DFT results

1. Mg5VO6 in C2/m: PET-OMat-S (machine-learned potential) unit cell volume 236.0 Å³, number of formula units Z 2
2. TbNi(SO4)(OH)3 in Pnma: r²SCAN+U unit cell volume 521.6 Å³, number of atoms in the cell 52, volume per atom 10.03 Å³
3. CuSe$_{2}$NbO$_{7}$ in Cmcm: PBE+D3(BJ) unit cell volume (Z = 4) 592.1 Å³
4. BaYCu2Ga2 in P-3m1: vdW-DF-cx unit cell volume (Z = 1) 133.2 Å³
5. CaHgBr3 in R3c: r²SCAN unit cell volume (hexagonal axes, Z = 6) 991.6 Å³
6. LaSF in P6$_{3}$/mmc: PBEsol unit cell volume 113.3 Å³, number of atoms in the cell 6
7. Ni$_{2}$CoFe$_{2}$ in Imm2: MACE-MPA-0 (machine-learned potential) unit cell volume 113.5 Å³, number of formula units Z 2
8. Tl$_{3}$AsSe$_{4}$ in Pnma: r²SCAN unit cell volume 997.4 Å³, number of atoms in the cell 32